Crystal  Symmetry  Functional  Plasma energy [eV]  Fermi velocity v$_{F}$ (rms) [×10⁵ m/s]  ρ$_{0λ}$ product [×10⁻¹⁶ Ω m²]  min. plasma freq. [eV]  Maximum plasma frequency [eV]  Best-axis ρλ [×10⁻¹⁶ Ω m²]
Li$_{2}$Tl$_{2}$IrO$_{6}$  No. 12  DFT (r2SCAN)  1.43  1.95  59.0  0.36  1.78  36.8
SrPdZrS$_{3}$  No. 11  DFT (r2SCAN)  0.73  1.92  197  0.55  0.83  142
La2Pt4GaAs3  P-4m2  DFT (r2SCAN)  4.07  5.93  18.2  3.39  4.37  15.8
ScZr$_{2}$Ru$_{5}$Si$_{2}$  No. 127  DFT (r2SCAN)  2.39  3.31  30.1  2.35  2.46  26.4